Simulation summary

- USi$_{2}$ [P6/mmm, hexagonal]: r2SCAN (remark: doubtful: the cell's symmetry or starting geometry may have kept it from a lower structure) conventional cell volume 48.62 Å³, number of atoms in the cell 3
- WS$_{2}$ [P4$_{2}$/mnm, tetragonal]: LDA conventional cell volume (Z = 2) 106.4 Å³
- PbSiO4 [I-4]: PBEsol conventional cell volume 217.4 Å³, number of formula units Z 2
- ThCr2Si2-type SmCo2Si2: r2SCAN conventional cell volume 149.0 Å³, number of formula units Z 2